First-principles data

Ta-Au compound Ta<sub>3</sub>Au<sub>2</sub> (space group I4/mmm) / DFT-r2SCAN / unit cell volume (Z = 2): 176.0 Å³
Mo-Ag compound MoAg<sub>2</sub> (space group R-3m) / DFT-PBEsol / cell volume V (hexagonal axes, 9 atoms): 144.5 Å³
cristobalite-type boron arsenate / DFT-HSE06 / cell volume V (12 atoms): 140.3 Å³
rubidium sodium arsenide (RbNa<sub>2</sub>As) (space group Pmmn) / r2SCAN+rVV10 / cell volume (8 atoms): 248.7 Å³
CuHfN2 (space group P3m1) / DFT-r2SCAN / cell volume V (Z = 1): 46.87 Å³
Pb<sub>2</sub>SbNbO<sub>6</sub> (space group Pmm2) / SevenNet-l3i5 (machine-learned potential) / unit-cell volume (10 atoms): 171.2 Å³
zinc-blende InP (space group F-43m) / GFN1-xTB (tight binding) / unit-cell volume: 213.4 Å³ / number of atoms in the cell: 8
copper arsenide (Cu<sub>3</sub>As<sub>2</sub>) (space group C2/m) / r2SCAN+rVV10 / unit cell volume (40 atoms): 618.4 Å³
V4Fe3Ir4Be5 (space group P-43m) / DFT-r2SCAN / volume of the conventional unit cell: 181.8 Å³ / number of atoms in the cell: 16
AgGaSiO<sub>5</sub> (space group Pmma) / DFT-r2SCAN / unit cell volume (16 atoms): 206.4 Å³ / volume per atom: 12.90 Å³
half-Heusler DyPtBi / RPBE+U / unit cell volume: 319.3 Å³ / number of atoms in the cell: 12
Hf4Ru5Li (space group P4/mmm) / vdW-DF3-opt1 / cell volume (10 atoms): 157.7 Å³
NiCd<sub>4</sub>Zn<sub>3</sub>Sn<sub>8</sub>Sb<sub>16</sub> (space group I-4) / r2SCAN+rVV10 / volume of the unit cell: 2065 Å³ / number of atoms in the cell: 64
platinum tin phosphide (Pt<sub>5</sub>SnP) (space group P4/mmm) / DFT-r2SCAN / unit-cell volume (Z = 1): 111.2 Å³
vanadium nickel arsenide (V<sub>2</sub>Ni<sub>8</sub>As) (space group C2/m) / DFT-r2SCAN / unit-cell volume: 245.5 Å³ / number of atoms in the cell: 22 / volume per atom: 11.16 Å³
Cu<sub>7</sub>ZnTa<sub>7</sub>TcN<sub>16</sub> (space group C2/m) / DFT-r2SCAN / conventional cell volume (Z = 2): 791.0 Å³
Al<sub>2</sub>BNP<sub>2</sub> (space group Cm) / DFT-r2SCAN / cell volume V: 167.3 Å³ / number of formula units Z: 2
NaBe2F5 (space group C2) / r2SCAN+rVV10 / cell volume V (Z = 2): 189.3 Å³
hexagonal Co2Ge (space group P63/mmc) / DFT-PBE / unit cell volume (Z = 2): 69.97 Å³
Y-Pt compound YPt<sub>2</sub> (space group Fd-3m) / WC / unit cell volume (Z = 8): 441.0 Å³ / volume per atom: 18.37 Å³
zinc indium aluminum selenide (Zn<sub>3</sub>InAlSe<sub>6</sub>) (space group R3) / DFT-HSE06 / conventional cell volume (hexagonal axes, Z = 3): 827.8 Å³
Co-Pt-Pd-Ni compound Co<sub>3</sub>Pt<sub>2</sub>PdNi<sub>2</sub> (space group Pmmm) / SevenNet-0 (machine-learned potential) / unit-cell volume: 102.4 Å³ / number of atoms in the cell: 8
BaSn5 (space group P6/mmm) / CHGNet 0.3.0 (machine-learned potential) / unit-cell volume (6 atoms): 196.2 Å³
Ba<sub>2</sub>Zn<sub>2</sub>SiSn (space group P-6m2) / DFT-r2SCAN / unit cell volume: 176.4 Å³ / number of atoms in the cell: 6
Fe2PtNi (space group P2/m) / DFT-PBE / unit-cell volume (Z = 1): 51.09 Å³
hafnium zirconium nitride (Hf<sub>2</sub>Zr<sub>3</sub>N<sub>4</sub>) (space group P-3m1) / r2SCAN+SOC / conventional cell volume: 119.0 Å³ / number of atoms in the cell: 9 / volume per atom: 13.23 Å³
alpha-strontium uranate / BEEF-vdW / cell volume V (hexagonal axes): 256.0 Å³ / number of formula units Z: 3
lithium beryllium nitride (LiBeN) (space group P6<sub>3</sub>/mmc) / HSE06+D3 / volume of the unit cell (6 atoms): 42.66 Å³ / volume per atom: 7.110 Å³
Sr-Cu-Al compound SrCu<sub>2</sub>Al<sub>3</sub> (space group P6/mmm) / MS-B86bl / volume of the unit cell (Z = 1): 109.3 Å³
Li<sub>4</sub>TaNbV<sub>2</sub>S<sub>8</sub> (space group Imm2) / DFT-r2SCAN / unit cell volume: 482.9 Å³ / number of formula units Z: 2
barium zirconium niobium oxide (Ba<sub>2</sub>ZrNbO<sub>6</sub>) (space group Fm-3m) / SCAN / unit cell volume: 576.2 Å³ / number of atoms in the cell: 40
tungsten molybdenum sulfide (W<sub>3</sub>MoS<sub>8</sub>) (space group Pmm2) / PBE+D3(BJ) / unit cell volume (12 atoms): 208.4 Å³